Computed values

Cr$_5$Ge$_3$C (P6$_3$/mcm, hexagonal), -2.4% uniaxial deformation along [0001]; PBEsol+DMFT; electronic heat capacity coefficient γ 43.353 mJ/(mol K²)
Fe$_4$Ga$_4$N (I4/mmm, tetragonal); PBEsol+DMFT; electronic heat capacity coefficient γ 46.575 mJ/(mol K²)
spinel Ti$_2$MgO$_4$, -1.2% uniaxial deformation along [111]; PBEsol+DMFT; electronic heat capacity coefficient γ 23.170 mJ/(mol K²)
MoNbSeTe$_3$ (P3m1, trigonal); PBEsol+DMFT; electronic heat capacity coefficient γ 10.950 mJ/(mol K²)
Hf3Ta2NbN6 (P3m1); PBEsol+DMFT; electronic heat capacity coefficient γ 8.71 mJ/(mol K²)
Sn$_8$IrNi (C222, orthorhombic); PBEsol+DMFT; electronic heat capacity coefficient γ 8.30 mJ/(mol K²)
NiCu$_4$ (I4/m, tetragonal); PBEsol+DMFT; electronic heat capacity coefficient γ 6.515 mJ/(mol K²)
Mn$_2$Hf (P6$_3$/mmc, hexagonal); PBEsol+DMFT; electronic heat capacity coefficient γ 15.360 mJ/(mol K²)